Simulation summary

1. In2Al2GaP4As in Imm2: DFT (r2SCAN) cell volume 457.3 Å³, number of formula units Z 2, volume per atom 22.87 Å³
2. Ba2PbBr3I3 in P-62m: DFT (r2SCAN) volume of the unit cell 323.1 Å³, number of atoms in the cell 9
3. thionyl fluoride in Pmn2_1: r2SCAN+rVV10 unit cell volume (8 atoms) 123.3 Å³
4. BiTeS4 in P-1: r2SCAN+rVV10 volume of the unit cell (48 atoms) 1401 Å³
5. Cs2Ag3GaTe4 in Ibam: r2SCAN+rVV10 conventional cell volume 1282 Å³, number of formula units Z 4
6. TiBiSc2O6 in R3: CHGNet 0.3.0 (machine-learned potential) unit cell volume (hexagonal axes, Z = 3) 381.1 Å³
7. TlCd2O2(BO3) in C2/m: DFT (r2SCAN) unit-cell volume (Z = 8) 925.2 Å³, volume per atom 12.85 Å³
8. GaBiO3 in R3c: MACE-MPA-0 (machine-learned potential) unit cell volume (hexagonal axes) 379.2 Å³, number of atoms in the cell 30
9. EuAg4C4 in P4_2/n: PBE+U unit-cell volume 312.5 Å³, number of atoms in the cell 18, volume per atom 17.36 Å³
10. KErZnO3 in Cmcm: DFT (r2SCAN) unit cell volume 381.1 Å³, number of atoms in the cell 24, volume per atom 15.88 Å³
11. Ba3SiO5 in I4/mcm: DFT (r2SCAN) volume of the unit cell (36 atoms) 600.5 Å³
12. Hf3TiC2N2 in P-6m2: SevenNet-l3i5 (machine-learned potential) unit-cell volume 94.05 Å³, number of atoms in the cell 8, volume per atom 11.76 Å³